At the SevenNet-l3i5 (machine-learned potential) level, CuAuSn6 (space group R-3) shows a cell volume (hexagonal axes, 24 atoms) of 608.5 Å³ and a volume per atom of 25.36 Å³.

According to GGA-PBEsol, Cs<sub>2</sub>PtI<sub>6</sub> (space group Fm-3m) has a volume of the unit cell (Z = 4) of 1437 Å³.

At the GGA-PBEsol level, MoWO<sub>4</sub> (space group Cmmm) shows a unit cell volume of 131.0 Å³, a number of formula units Z of 2 and a volume per atom of 10.92 Å³.

According to r²SCAN, MoGeSb (space group Pmmn) has a conventional cell volume of 109.9 Å³ and a number of atoms in the cell of 6.

At the r²SCAN level, CoMnTe<sub>2</sub> (space group P-3m1) shows a cell volume V of 85.72 Å³, a number of atoms in the cell of 4 and a volume per atom of 21.43 Å³.

At the PET-OMat-S+D3(BJ) (machine-learned potential) level, BAlN<sub>2</sub> (space group R3m) shows a conventional cell volume (hexagonal axes, 12 atoms) of 98.21 Å³.

According to PBE+D3(BJ), Sn<sub>4</sub>S<sub>3</sub>Se<sub>3</sub>Te<sub>2</sub> (space group P3m1) has a unit-cell volume (12 atoms) of 295.1 Å³ and a volume per atom of 24.59 Å³.

According to r²SCAN, Cu<sub>6</sub>TaNbTe<sub>8</sub> (space group P-4m2) has a volume of the unit cell of 423.5 Å³ and a number of formula units Z of 1.